{"compound": "YCo4Sn6", "space_group": "I-42m", "method": "DFT (PBEsol)", "density of states within about 0.4 eV of the Fermi energy [states/eV per atom]": 0.588}
{"compound": "U2PdGa3", "space_group": "P6/mmm", "system": "along: 0 0 1", "method": "DFT (r2SCAN)", "ideal tensile strength in the [001] direction [GPa]": 10.26, "elongation at peak tensile stress [%]": 26}
{"compound": "Rb2CeO3", "space_group": "C2/m", "system": "at 300 K", "method": "DFT (r2SCAN)", "frequency at which the normalised accumulated lattice thermal conductivity reaches 50% [cm-1]": 72, "frequency at which the normalised accumulated lattice thermal conductivity reaches 90% [cm-1]": 277}
{"compound": "PdCuSn2", "space_group": "P2_1/m", "method": "DFT (r2SCAN)", "tin 5p occupation number per atom": 2.6, "tin 5p band centre (filled states only, Fermi level at zero) [eV]": -3.51}
{"compound": "Tl3AtBr2", "space_group": "Immm", "method": "r2SCAN+rVV10", "electron effective mass along [100] [m_0]": 0.30, "effective electron mass in the c direction [m_0]": 0.30, "electron effective mass along [010] [m_0]": 0.34}
{"compound": "ZrPdSi3", "space_group": "P2/m", "method": "DFT (r2SCAN)", "mean Bader charge on zirconium atoms [e]": 1.59, "mean Bader charge on palladium atoms [e]": -1.47, "mean Bader charge on silicon atoms [e]": -0.04}
{"compound": "BSe", "system": "two-dimensional (2D) nanosheet, 180°-twisted bilayer with Se in the hollow position", "method": "PET-MAD-S 1.6+D3(BJ) (machine-learned potential)", "binding energy per unit area between the two layers [J/m2]": 0.343}
{"compound": "ZnO", "space_group": "P3m1", "system": "-2.4% biaxial strain in the (0001) plane", "method": "DFT (PBEsol)", "calculated band-gap energy [eV]": 0.62, "experimental value": "unstrained ZnO (P63mc): band gap = 3.35 eV (300 K)"}